[r²SCAN+rVV10] Tl2TbHoS4 (P2/m, No. 10): unit cell volume = 205.1 Å³, number of formula units Z = 1
[PBEsol] BaEuH2Cl2 (Imma): unit cell volume (24 atoms) = 478.4 Å³, volume per atom = 19.94 Å³
[PBEsol] HfZrNbGeO8 (I-4, No. 82): unit cell volume = 254.6 Å³, number of atoms in the cell = 24, volume per atom = 10.61 Å³
[r2SCAN] Mg2Ru (P-62m, No. 189): unit cell volume (9 atoms) = 151.2 Å³, volume per atom = 16.80 Å³
[PBEsol] GaAlC (F-43m, No. 216): unit cell volume = 162.4 Å³, number of atoms in the cell = 12
[MACE-MPA-0 (machine-learned potential)] Cs3RbSn4Sb4 (Cm, No. 8): unit cell volume = 979.2 Å³, number of formula units Z = 2
[r2SCAN] MgLaNi2As2 (P-3m1, No. 164): unit cell volume (6 atoms) = 103.7 Å³
[PET-MAD-S 1.6 (machine-learned potential)] ordered Si0.5Ge0.5 (P3m1, No. 156): unit cell volume (10 atoms) = 214.0 Å³